First-principles data

| Formula | Symmetry | Functional | Remark | Result |
|---|---|---|---|---|
| antifluorite Rb2S | Fm-3m | PBEsol | - | unit cell volume 451.5 Å³; number of atoms in the cell 12 |
| wurtzite BeO | P63mc | PBEsol+D3(BJ) | - | unit-cell volume 27.09 Å³; number of formula units Z 2 |
| WRuAg2 | No. 38 | HSE06 | - | unit-cell volume (16 atoms) 261.1 Å³ |
| InAl3P2Sb2 | No. 8 | LDA | - | unit cell volume (16 atoms) 402.4 Å³ |
| Al2S3 | Cc | r2SCAN+rVV10 | - | cell volume (Z = 4) 427.0 Å³ |
| Hf5Al2N3 | No. 166 | PET-OMat-S (machine-learned potential) | - | cell volume (hexagonal axes) 450.1 Å³; number of atoms in the cell 30; volume per atom 15.00 Å³ |
| PbSnO2 | No. 74 | LDA | - | unit cell volume 284.7 Å³; number of formula units Z 4 |
| KAuC2N2 | No. 166 | PBEsol | doubtful: two programs disagree under PBEsol | unit cell volume (hexagonal axes, 18 atoms) 403.3 Å³; volume per atom 22.41 Å³ |
| SrMgBiH | No. 166 | PBEsol | - | cell volume (hexagonal axes) 621.8 Å³; number of atoms in the cell 24 |
| La4Pd3Sb8 | No. 111 | PBE | - | unit cell volume 410.7 Å³; number of atoms in the cell 15; volume per atom 27.38 Å³ |
| pyrite iron disulphide | - | B3LYP | - | volume of the unit cell (Z = 4) 170.5 Å³ |
| TaW2Ti | No. 47 | PBE | - | unit-cell volume (Z = 1) 66.52 Å³ |
| IrRh2Zn | No. 119 | SevenNet-0 (machine-learned potential) | - | conventional cell volume 113.5 Å³; number of formula units Z 2; volume per atom 14.19 Å³ |
| Fe2CoPtNi4 | No. 47 | PBEsol | - | unit-cell volume 90.04 Å³; number of atoms in the cell 8; volume per atom 11.25 Å³ |
| barium antimonate | No. 162 | r²SCAN | - | unit-cell volume (Z = 1) 142.5 Å³; volume per atom 15.83 Å³ |
| Fe4Co3Ni | No. 123 | PET-OMat-S (machine-learned potential) | - | cell volume 91.81 Å³; number of atoms in the cell 8 |
| ludwigite-type Cu2GaO2(BO3) | - | r²SCAN | - | unit cell volume (Z = 4) 343.1 Å³ |
| Cs4RuO4 | No. 12 | PBEsol | - | cell volume V (18 atoms) 428.4 Å³ |
| AlB2-type TiB2 | P6/mmm | rSCAN | - | unit cell volume 25.53 Å³; number of formula units Z 1 |
| CdVBr4 | No. 12 | r2SCAN+U+rVV10 | - | unit-cell volume (Z = 2) 327.8 Å³ |
| BeZnPb2P2As2 | No. 1 | PET-OMat-S (machine-learned potential) | - | unit cell volume 193.6 Å³; number of formula units Z 1; volume per atom 24.20 Å³ |
| W4TeS7 | No. 160 | r2SCAN+D4 | - | cell volume V (hexagonal axes, 36 atoms) 702.0 Å³ |
| YNi4Ga2Al | R-3m | PBEsol | - | cell volume (hexagonal axes) 335.5 Å³; number of formula units Z 3 |
| Sr2Ti3O8 | No. 12 | r²SCAN | - | unit cell volume 346.1 Å³; number of formula units Z 2 |